HfGeO₄ (I4₁/a, no. 88), (110) plane strained biaxially by +1.2% by PET-OMAD-S (machine-learned potential) => elastic strain energy 3.215 meV atom⁻¹, direction-averaged in-plane stress σip (positive for tension) 4.123 GPa
PtCo₇B (F-43m, no. 216) by r2SCAN meta-GGA => maximum local magnetic moment 2.06 Bohr magnetons, magnetization 1.38 T, magnitude of the spin polarisation P at the Fermi energy 59 %, E(lowest non-FM order) − E(FM) 78 meV per magnetic atom